Within r2SCAN meta-GGA, Ba3ZnGe2O8 (P-3m1, no. 164) (remark: has imaginary modes) is found to have a phonon ω_min (imaginary modes negative) of -61 cm⁻¹, a frequency of the highest phonon mode of 874 cm⁻¹ and a highest zone-center longitudinal optical phonon frequency of 873 cm⁻¹.

Nd2Ni2Ga (Immm, no. 71) was studied in r2SCAN meta-GGA, where its D_calc equals 8.05 g/cc, its signed distance to the hull of all other phases (positive above) equals 1 meV per atom and its DOS at E_F equals 0.70 per eV per atom.

Holes in ZnInF3 (Cmcm, no. 63) was studied in HSE06 + SOC, where its thermoelectric power at 300 K and a carrier density of 1e+18 cm⁻³ equals 623 μV/K, its thermoelectric power at 300 K and a carrier density of 1e+19 cm⁻³ equals 424 μV/K, its thermoelectric power at 300 K and a carrier density of 1e+20 cm⁻³ equals 227 μV/K and its thermoelectric power at 300 K and a carrier density of 1e+21 cm⁻³ equals 41 μV/K.

LiSr2Ge3 (Fmmm, no. 69) was studied in r²SCAN+rVV10, where its G equals 36 GPa and its elastic modulus (E) equals 86 GPa.

Tl2PbO4 (Fd-3m) was studied in r2SCAN meta-GGA, where its mean atomic volume equals 16.6 Å³/atom.

Rb3Mn2Br5Cl2 (I4/mmm, no. 139) was studied in r²SCAN+U+rVV10, where its absolute value of eQV_zz/h at the chlorine nucleus equals 11.7 MHz and its Cl NQR frequency ν_NQR (highest line) equals 5.85 MHz.

Within r²SCAN+rVV10 with HSE06 band edges, the KMnF3 (100) [Pm-3m]/InP (100) [F-43m] heterojunction is found to have a valence band offset of KMnF3 with respect to InP of -1.20 eV and a conduction band offset of KMnF3 with respect to InP of 2.50 eV.

4H-SiC with an a-Sm0.7Nb0.3O1.8 overlayer was studied in r²SCAN with hybrid band edges (remark: a learned potential made the glass; 4f levels left out), where its hole barrier height equals 2.323 eV.

Hf2Zr2TiSe10 (R3m, no. 160) was studied in DFT (PBEsol), where its mean atomic volume equals 20.7 Å³/atom.

Ba8AuIn2 (C2/m) was studied in r2SCAN meta-GGA, where its mean Ba Bader volume equals 39.0 Å^3, its mean Au Bader volume equals 55.8 Å^3 and its mean In Bader volume equals 63.2 Å^3.

Within r2SCAN meta-GGA, TaNb4Pt (P21/m, no. 11) is found to have a computed band gap including spin-orbit coupling of 0.00 eV.

LuTaSe4 (P2/c) (-3% uniaxial strain along [010]) was studied in PET-OMat-S (machine-learned potential), where its lowest q = 0 optical phonon frequency ν_opt (minus sign if imaginary) equals 43.92 cm⁻¹.

Within optB86b-vdW, CoSF (P3m1, no. 156) is found to have a computed direct band gap of 1.087 eV.

Within r2SCAN meta-GGA, Na5HgF8 (I-4, no. 82) is found to have an E above hull of 46 meV per atom, an energy of cohesion of 3.38 eV per atom, a D_calc of 4.63 g/cc and a ΔE_f with SOC of -2.461 eV per atom.

Within r²SCAN+rVV10, the Ge (110) [Fd-3m]/YScO3 (001) [Pnma] interface is found to have an interface separation energy of 1.54 J m⁻², a minimum interfacial distance of 1.93 angstrom and an interface dipole (ID) of 1.41 eV.

Within r2SCAN meta-GGA, Ba5IrAg2 (C2/c, no. 15) is found to have a heat of formation of -0.20 eV per atom.